{"formula": "Ce₂IrGe", "sg": "No. 11", "xc": "SevenNet-0 (machine-learned potential)", "E_f [eV per atom]": -0.80}
{"formula": "ZnF₂·2H₂O", "sg": "No. 12", "xc": "r2SCAN+rVV10", "E_f [eV per atom]": -1.59}